We ran vdW-DF-C09 on Ni3RuY2 in R-3m and found that its density of states within about 0.2 eV of the Fermi level is 0.853 states/eV per atom.
When Ag3Pt6Ir in P3m1 is calculated with HSE12 (remark: doubtful), the density of states within about 0.2 eV of the Fermi level is 0.567 states/eV per atom.
When Hf2TiN3 in I4/mmm is calculated with OFR2, the density of states within about 0.2 eV of the Fermi level is 0.328 states/eV per atom.
We ran GGA-PBEsol on a (010)-oriented Al4CuAg2 surface in Imm2 (7.7 Å film) (remark: doubtful: the cells may differ in a second way, such as a distortion that only some of them made, so their differences needn't come from the stated change) and found that its density of states within about 0.2 eV of the Fermi level is 0.354 states/eV per atom.
When TcNa2I6 in R-3 is calculated with r²SCAN+rVV10, the density of states within about 0.2 eV of the Fermi level is 1.204 states/eV per atom.
We ran GGA-PBEsol on Sc6TeSe in Amm2 (+2% biaxial strain in the (001) plane) (remark: doubtful: the average over energy may be far from the value at the Fermi level itself, and can even change the other way) and found that its density of states within about 0.2 eV of the Fermi level is 1.198 states/eV per atom.
We ran r²SCAN on Zr2NiAs4 in P-4m2 and found that its density of states within about 0.2 eV of the Fermi level is 0.297 states/eV per atom.
We ran LDA on CuPtRh6 in C2/m (on the lattice of Rh6NiCu) and found that its density of states within about 0.2 eV of the Fermi level is 1.197 states/eV per atom.